Computed values

Within WC, Fe3CoB4 (Pm) (remark: other calculations of this phase find no net moment) is found to have a magnetic moment of 3.53 μB/formula unit.